Calculations on CuGa₅S₈ in P-42m, no. 111 with Boltzmann equation in r²SCAN yield a proportion of κ_L due to wave-like phonon tunnelling at 300 K (Boltzmann equation, r2SCAN) of 1.54 %, a ratio of κ_L in the most conductive direction to that in the least conductive at 300 K (Boltzmann transport, r²SCAN) of 1.44, a minimum principal component of κ_ph(300 K) from the BTE at the r²SCAN level of 7.35 W/(m K), a ⟨Γ/ω⟩ (phonon BTE, r2SCAN, 300 K) of 1.05 % and an isotropic average of the lattice thermal conductivity at 300 K at the r2SCAN level of 9.5 W/(m K).
With Boltzmann equation in r²SCAN, we obtain for Cd2ZnO3 in Imm2 a proportion of κ_L due to wave-like phonon tunnelling at 300 K (Boltzmann equation, r2SCAN) of 1.53 %, a ratio of κ_L in the most conductive direction to that in the least conductive at 300 K (Boltzmann transport, r²SCAN) of 1.36, a minimum principal component of κ_ph(300 K) from the BTE at the r²SCAN level of 9.08 W/(m K), a ⟨Γ/ω⟩ (phonon BTE, r2SCAN, 300 K) of 1.26 % and an isotropic average of the lattice thermal conductivity at 300 K at the r2SCAN level of 10.5 W/(m K).
Calculations on Al₂SiTe in I-42d, no. 122 with Boltzmann equation in r²SCAN yield a proportion of κ_L due to wave-like phonon tunnelling at 300 K (Boltzmann equation, r2SCAN) of 0.67 %, a ratio of κ_L in the most conductive direction to that in the least conductive at 300 K (Boltzmann transport, r²SCAN) of 1.10, a minimum principal component of κ_ph(300 K) from the BTE at the r²SCAN level of 14.77 W/(m K), a ⟨Γ/ω⟩ (phonon BTE, r2SCAN, 300 K) of 0.67 % and a direction-averaged lattice contribution to the thermal conductivity at 300 K from Boltzmann transport theory at the r2SCAN level of 15.78 W/(m K).
Calculations on Cs₄Ga₁₂HgP₄Sb₆ in R3, no. 146 with Boltzmann equation in r²SCAN yield a proportion of κ_L due to wave-like phonon tunnelling at 300 K (Boltzmann equation, r2SCAN) of 16.84 %, a ratio of κ_L in the most conductive direction to that in the least conductive at 300 K (Boltzmann transport, r²SCAN) of 1.02, a minimum principal component of κ_ph(300 K) from the BTE at the r²SCAN level of 0.84 W/(m K), a ⟨Γ/ω⟩ (phonon BTE, r2SCAN, 300 K) of 1.53 % and a direction-averaged lattice contribution to the thermal conductivity at 300 K from Boltzmann transport theory at the r2SCAN level of 0.84 W/(m K).